{"compound": "MgRh2Ga4", "space_group": "P42/mnm", "method": "DFT-r2SCAN", "unscreened plasma energy of free electrons [eV]": 4.20, "least unscreened plasma energy over polarisations [eV]": 3.78, "lowest plasmon [eV]": 14.51, "sunlight absorbed by an opaque piece [%]": 47, "daylight through a 10 nm film [%]": 23, "width of hyperbolic range [eV]": 0.00}
{"compound": "Bi2OSe2", "space_group": "P4/nmm", "method": "r2SCAN+rVV10 shifted to the HSE06 gap", "computed onset above band gap [eV]": 0.01, "onset of direct absorption at 10 per μm [eV]": 1.45, "direct absorption at 589 nm [per μm]": 61, "efficiency of an ideal solar cell 0.5 μm thick by direct absorption [%]": 32.6}
{"compound": "SmCdGa", "space_group": "P6̄2m", "system": "electrons in the conduction band", "method": "DFT-HSE06", "Seebeck coefficient at 900 K (doping 1e+18 per cm³) [μV/K]": -24, "Seebeck coefficient at 900 K (doping 1e+19 per cm³) [μV/K]": -25, "Seebeck coefficient at 900 K (doping 1e+20 per cm³) [μV/K]": -27, "Seebeck coefficient at 900 K (doping 1e+21 per cm³) [μV/K]": -37}
{"compound": "SnGe₂F₈", "space_group": "C2/m", "system": "electrons in the conduction band", "method": "r2SCAN with spin–orbit coupling", "Seebeck coefficient at 900 K (doping 1e+18 per cm³) [μV/K]": -743, "Seebeck coefficient at 900 K (doping 1e+19 per cm³) [μV/K]": -544, "Seebeck coefficient at 900 K (doping 1e+20 per cm³) [μV/K]": -346, "Seebeck coefficient at 900 K (doping 1e+21 per cm³) [μV/K]": -151}
{"compound": "Mg₃AlB₈", "space_group": "P6/mmm", "method": "DFT (LDA)", "formation energy [eV per atom]": -0.2}
{"compound": "CdInAsS", "space_group": "R3m", "system": "Li_Cd defect, in the growth regime where the defect forms most readily", "method": "r2SCAN+rVV10 with HSE06 band edges", "formation energy with Fermi level at valence band top (charge 0) [eV]": 1.03, "formation energy with Fermi level at valence band top (charge -1) [eV]": 1.06}
{"compound": "NiPt3Al2", "space_group": "Cmmm", "method": "DFT-r2SCAN", "absorption of a small sphere in water (400 to 700 nm) [μm²/μm³]": 15, "absorption of a small sphere in water (700 to 1350 nm) [μm²/μm³]": 4.2}
{"compound": "SrCu2(SeO3)2Cl2", "space_group": "P21", "method": "r2SCAN+U", "free path beyond which half of the heat is carried at 300 K by the Boltzmann equation in r2SCAN+U [nm]": 22.0, "share of the heat-carrying phonons' scattering that is by four-phonon collisions at 300 K by the Boltzmann equation in r2SCAN+U [%]": 10.0}
{"compound": "Ba₃LaRuIrO₉", "space_group": "P6₃mc", "system": "T/K = 300", "method": "DFT-r2SCAN", "lattice thermal conductivity (a) [W/(m K)]": 1.1, "lattice thermal conductivity (b) [W/(m K)]": 1.1, "lattice thermal conductivity (c) [W/(m K)]": 0.82}
{"compound": "BaPt5", "space_group": "P6/mmm", "system": "(30-31) surface", "method": "DFT-r2SCAN", "work function [eV]": 4.2}
{"compound": "RbNa2SbCl6", "space_group": "R3", "method": "r2SCAN+rVV10 shifted to the HSE06 gap", "onset of direct absorption at 1 per μm [eV]": 4.55, "computed onset above band gap [eV]": 0.06, "onset of direct absorption at 10 per μm [eV]": 4.62, "direct absorption at 589 nm [per μm]": 0.00, "efficiency of an ideal solar cell 0.5 μm thick by direct absorption [%]": 0.0}
{"compound": "Sc₂Zn₃In₃", "space_group": "Pm", "method": "DFT-r2SCAN", "permittivity at 633 nm (ε1)": -2.7, "permittivity at 633 nm (ε2)": 25}